Simulation summary

[r²SCAN] C6GeHf (P6_3mc): static permittivity = 12.1
[MACE-MPA-0 (machine-learned potential)] Mn2NiPd3 (C2/m): lowest optical phonon at the zone centre (negative if imaginary) = 97.51 cm⁻¹